First-principles data

tetragonal Pd15Sn4Te (P4/mmm) was studied in r2SCAN, where its distance to the convex hull equals 23 meV per atom, its cohesive energy Ec equals 4.27 eV per atom, its DOS(EF) equals 0.25 per eV per atom, its bare Sommerfeld coefficient equals 12.0 mJ/(mol K²), its ρ_calc equals 11.29 g/cm^3 and its formation energy per atom including spin-orbit coupling equals -0.426 eV per atom.